First-principles data

Formula	Space group	Method	Result
Zn2HgSbI3	Pm	PET-OMAD-S (machine-learned potential)	conventional cell volume (7 atoms) 256.9 Å³; volume per atom 36.71 Å³
Pb2Bi2Te5	P-3m1	r2SCAN+rVV10	volume of the unit cell 317.1 Å³; number of formula units Z 1
anti-K2NiF4-type Ba4Bi2O	-	DFT-PBEsol	volume of the conventional unit cell 513.4 Å³; number of formula units Z 2
RbGeP	R3m	DFT-PBEsol	cell volume V (hexagonal axes, 9 atoms) 236.4 Å³
MgLaPtGe2	I-4m2	WC	conventional cell volume 199.1 Å³; number of formula units Z 2; volume per atom 19.91 Å³
CuTa3Nb2Ru6	P4mm	HISS	cell volume 182.2 Å³; number of formula units Z 1
palladium(II) selenide (PdSe)	F-43m	SevenNet-l3i5 (machine-learned potential)	unit cell volume (Z = 4) 182.8 Å³
LaNi3Si	P4mm	DFT-r2SCAN	volume of the conventional unit cell (5 atoms) 78.80 Å³
PtZn2Al	P4/mmm	DFT-PBEsol	unit cell volume 56.28 Å³; number of atoms in the cell 4
RuIr2NbO8	Cmmm	DFT-PBEsol	volume of the unit cell 258.6 Å³; number of formula units Z 2
HfSi2O6	C222	DFT-r2SCAN	cell volume 303.1 Å³; number of formula units Z 2
Ni2Ag6In	Immm	r2SCAN+rVV10	unit-cell volume (18 atoms) 284.4 Å³